Calculated properties

Sn₅PbBa₄O₁₅ (No. 123) by PET-OMat-S+D3(BJ) (machine-learned potential) -> unit-cell volume 357.5 Å³, number of formula units Z 1
Al₂Eu₃P₄ (No. 15) by r²SCAN -> cell volume V 847.4 Å³, number of atoms in the cell 36